CBiO3 (space group R-3m) by r²SCAN+D3(BJ) => conventional cell volume (hexagonal axes, 30 atoms) 403.6 Å³, volume per atom 13.45 Å³